* Ce2Hf2O7 (space group Fd-3m): HSE06 theoretical smallest valence-to-conduction band separation at the same k-point 3.80 eV
* K3PrP2O8 (space group P21/m): HSE06 (remark: 4f levels left out) theoretical smallest valence-to-conduction band separation at the same k-point 6.67 eV
* RaNa2Cl4 (space group Cmcm): HSE06 theoretical smallest valence-to-conduction band separation at the same k-point 6.33 eV, theoretical SOC-corrected band gap 6.28 eV, theoretical lowest direct bandgap including spin-orbit interaction 6.28 eV
* SrSi7P10 (space group P1): HSE06 theoretical smallest valence-to-conduction band separation at the same k-point 1.48 eV, theoretical SOC-corrected band gap 1.36 eV